DFT results

Formula	Space group	Case	Functional	Remark	Result
TlScSnCl6	P312	-	r2SCAN+rVV10	-	Vzz(Tl) 0.23 ×10²¹ V/m²; Tl quadrupolar asymmetry parameter ηQ 0.00; Vzz(Sc) -0.135 ×10²¹ V/m²; Sc quadrupolar asymmetry parameter ηQ 0.00; absolute value of the nuclear quadrupole coupling constant of scandium 0.718 MHz; position of the highest-frequency peak in the scandium NQR spectrum 0.154 MHz
Sr3NiNb2O9	P-3m1	-	r2SCAN+U	-	VB1–VB2 splitting in the spin channel of the VBM 0.03 eV
NaPaSe2S	Cmcm	-	r2SCAN+rVV10	-	electron DOS mass mde 16 m₀; Nc at 300 K 1.6e+21 cm⁻³; gap to the next-higher conduction band 0.00 eV; hole effective mass 1.1 m₀; DOS effective mass m*_DOS (holes) 2.3 m₀; Nv at 300 K 8.7e+19 cm⁻³
Ta6WPt	I4/mmm	-	MACE-MPA-0 (machine-learned potential)	-	K0 254 GPa
HoGa3	R-3m	-	DFT-r2SCAN	-	holmium 5d density of states at the Fermi energy per eV per holmium atom 0.40; gallium 4s density of states at the Fermi energy per eV per gallium atom 0.072; gallium 4p density of states at the Fermi energy per eV per gallium atom 0.22
Ba2FeSbO6	Fm-3m	-	r2SCAN+U	-	maximum local magnetic moment 4.02 μB; spontaneous magnetization 0.00 T; lowest energy among non-FM spin configurations, referenced to FM -49 meV per magnetic atom
Sr2MgTeO6	C2/m	-	DFT-r2SCAN	-	mean atomic volume 12 Å³ per atom
TaAu3	Pm-3m	-	DFT-r2SCAN	-	ρ_calc 17.99 g/cm^3; decomposition energy (negative if stable) 369 meV/atom; cohesive energy (E_coh) 4.26 eV/atom; D(EF) 0.96 per eV per atom
PbCd3Se2Te2(010)	Amm2	10.1 Å film	DFT-r2SCAN	-	γ_surf 0.2 J/m^2
RbLiHfS3	Cmcm	at 600 K	DFT-r2SCAN	-	lattice contribution to the thermal conductivity 1.3 W/(m K); lattice contribution to thermal conductivity in the isotopically pure limit 1.3 W/(m K); phonon thermal conductivity κph in grains of size 100 nm 1.1 W/(m K); thermal diffusivity due to phonons 0.76 mm²/s; CV per unit volume 1.76 MJ/(m³ K); anharmonic linewidth/frequency (heat-capacity-weighted, %) 7.0
KHC5O4S2	P21/c	-	r2SCAN+rVV10 shifted to the HSE06 gap	-	theoretical excess of the optical onset over the energy gap 0.00 eV; direct-transition absorption onset at α = 10 × 10⁴ cm⁻¹ 3.77 eV; α at 589 nm (direct transitions only) 3.0 per μm; ideal solar conversion efficiency of a 0.5 micron thick PV cell without phonon-assisted absorption 23.5 %
HgCd3Cl8	R-3m	missing Hg atom	r2SCAN+rVV10 with HSE06 band edges	further charges may be stable	unpaired electron number in the q = +1 state 1; unpaired electron number in the q = 0 state 0.00; unpaired electron number in the q = -2 state 0.00
Cu5Au5Sn2	P21	2 + 2 superlattice	DFT-HSE06	-	average DOS within approximately ±0.4 eV of the Fermi level 0.229 states/eV per atom
YZn2Al2	I4/mmm	-	WC	-	formation energy from the elements -0.4 eV/atom
Zr3RuIr2Ga3	P-62m	-	DFT-r2SCAN	-	C11 292 GPa; C12 146 GPa; C13 132 GPa; C33 212 GPa; C44 88.0 GPa
a-C₇₆Si₁₄O₁₀ (2.637 g/cm3)	-	-	r2SCAN+rVV10	a learned potential made the glass; this method failed its lab check; its conductivities tend to be low	thermal conductivity (Allen-Feldman, 100 K) 0.403 W/(m K); thermal conductivity (Allen-Feldman, 150 K) 0.713 W/(m K); thermal conductivity (Allen-Feldman, 200 K) 1.00 W/(m K); thermal conductivity (Allen-Feldman, 250 K) 1.25 W/(m K); thermal conductivity (Allen-Feldman, 400 K) 1.76 W/(m K); thermal conductivity (Allen-Feldman, 500 K) 1.95 W/(m K)
amorphous As0.26Te0.5Se0.24	-	-	r2SCAN+rVV10	a learned potential made the glass; its conductivities tend to be high	k_min(300 K) in the Cahill-Pohl model 0.24 W/(m K); Cahill minimum lattice thermal conductivity κ_min at high temperature 0.24 W/(m K); longitudinal sound velocity 2.15 km/s; transverse elastic wave velocity 1.16 km/s
Mg2InBi	P21/m	-	r2SCAN+rVV10	-	average QTAIM charge of Mg 1.47 e; average QTAIM charge of In -1.11 e; average QTAIM charge of Bi -1.83 e
Mg2HgCdS4	I-42m	Li incorporated on the Mg sublattice	r2SCAN with HSE06 band edges	further charges may be stable	charge-state transition level (+/-) referenced to the VBM 0.58 eV; charge-state transition level (+/-) under the CBM 2.00 eV
Sc3IrGa3	C2/m	-	DFT-r2SCAN	-	real permittivity ε′ at 633 nm -0.99; imaginary permittivity ε″ at 633 nm 16
Ti5TaCo6	Immm	-	r2SCAN with spin–orbit coupling	-	spin-only saturation magnetization μ₀M_s 0.45 T
K3LaSi2O7	P63/mmc	-	r2SCAN shifted to the HSE06 gap	-	refractive index in the long-wavelength limit 1.60; electronic dielectric constant 2.57; 589 nm refractive index 1.62; long-wavelength refractive-index anisotropy 0.004; Δn at 589 nm 0.004; V-number 55
Sn4BN3	Pm-3m	-	DFT-r2SCAN	-	ρ_calc 7.874 g/cm^3; average nearest-neighbor distance 2.405 Å; a-axis lattice constant 4.810 Å; avg. NN distance at the Sn site (6 neighbors) 2.405 Å
NaYbP2S6	P-1	on the r2SCAN structure	DFT-HSE06	-	theoretical bandgap energy 1.4 eV